Computed values

At the r²SCAN level, Ti₂Zr (P6/mmm) shows a unit cell volume (3 atoms) of 58.86 Å³. At the GGA-PBE level, SiHfCN (P4/mmm) shows a unit cell volume (Z = 1) of 43.99 Å³. At the r²SCAN level, Ga₂NiY (R3̄m) shows a unit cell volume (hexagonal axes, Z = 3) of 215.6 Å³. According to PET-OMat-S (machine-learned potential), AlCuRu (F4̄3m) has a unit cell volume of 182.3 Å³, a number of formula units Z of 4 and a volume per atom of 15.19 Å³. At the r²SCAN level, LaFeGa5 (P4/mmm) (remark: not the ground state; doubtful) shows a unit cell volume of 130.5 Å³, a number of formula units Z of 1 and a volume per atom of 18.64 Å³. According to LAK, Ca₃PBr₂Cl (P4/mmm) has a unit cell volume (7 atoms) of 198.6 Å³ and a volume per atom of 28.37 Å³. At the r²SCAN level, Ga₁₀CdO₁₆ (R3m) shows a unit cell volume (hexagonal axes, Z = 3) of 869.1 Å³. According to RPBE, Pb₃Y₅ (P6₃/mcm) has a unit cell volume of 488.5 Å³ and a number of formula units Z of 2.